Calculated properties

r²SCAN gives Sr3Mg11 in Immm a strontium 4d density of states at the Fermi energy per eV per strontium atom of 1.02.
r²SCAN+rVV10 gives CaIn5Bi2 in Pbam a calcium 3d density of states at the Fermi energy per eV per calcium atom of 0.26, an indium 5s density of states at the Fermi energy per eV per indium atom of 0.091, an indium 5p density of states at the Fermi energy per eV per indium atom of 0.22, a bismuth 6s density of states at the Fermi energy per eV per bismuth atom of 0.036 and a bismuth 6p density of states at the Fermi energy per eV per bismuth atom of 0.36.